First-principles data

* monoclinic La<sub>2</sub>Rh<sub>3</sub>Ir<sub>3</sub>B<sub>4</sub> [#10]: r²SCAN distance between the nearest iridium and boron atoms 2.22 angstrom, distance between the nearest rhodium and boron atoms 2.24 angstrom, distance between nearest lanthanum atoms 3.12 angstrom
* cubic HfCu<sub>4</sub>Al [#216]: r²SCAN distance between nearest copper atoms 2.43 angstrom, distance between the nearest copper and aluminum atoms 2.85 angstrom, distance between the nearest hafnium and copper atoms 2.85 angstrom